We ran r2SCAN meta-GGA on amorphous 76.5SnO2-13In2O3-10.5Al2O3 (mol%) (remark: a learned potential made the glass) and found that its ε(0) is 15.480. We ran r2SCAN meta-GGA on amorphous Si94Y6 oxynitride with 78% N (remark: a learned potential made the glass) and found that its ε(0) is 8.190.